Compound	Space group	Theory	Result
C12H12FN5O3	#2	r²SCAN+rVV10	conventional cell volume 596.0 Å³; number of atoms in the cell 66; volume per atom 9.030 Å³
Hf3ZrN4	#221	r2SCAN	conventional cell volume 93.60 Å³; number of formula units Z 1; volume per atom 11.70 Å³
Ho2ScRu2Si3	#63	r2SCAN	conventional cell volume 584.6 Å³; number of atoms in the cell 32
GeSi5	#31	r2SCAN	conventional cell volume (Z = 2) 246.4 Å³
SnGeSc2Sb2S8	C222	PBEsol	conventional cell volume 618.1 Å³; number of formula units Z 2
C5H5BO4	#14	r²SCAN+rVV10	conventional cell volume (60 atoms) 559.2 Å³; volume per atom 9.320 Å³
HfZr5AlAs2	#38	r2SCAN	conventional cell volume 364.2 Å³; number of atoms in the cell 18; volume per atom 20.23 Å³
Ir3Co2	#139	PBEsol	conventional cell volume (10 atoms) 125.7 Å³
Sb2Te3	#62	PBE+D3(BJ)	conventional cell volume 632.9 Å³; number of formula units Z 4; volume per atom 31.65 Å³
Fe4SeS5	#5	PBEsol	conventional cell volume 270.8 Å³; number of formula units Z 2
TeMoS6	P4/mmm	PET-MAD-S 1.6 (machine-learned potential)	conventional cell volume (Z = 1) 231.5 Å³
CeAgPO	#166	r²SCAN+rVV10	conventional cell volume (hexagonal axes, 24 atoms) 420.7 Å³
Ti2V3Cu	#166	TM	conventional cell volume (hexagonal axes, 18 atoms) 258.0 Å³
GaInBi2	#156	PBE	conventional cell volume 146.7 Å³; number of atoms in the cell 4
KLaZrTiO6	#216	PET-OMAD-S (machine-learned potential)	conventional cell volume (40 atoms) 515.1 Å³
Ti6Nb3FeRu2	#65	MACE-MPA-0 (machine-learned potential)	conventional cell volume 380.2 Å³; number of atoms in the cell 24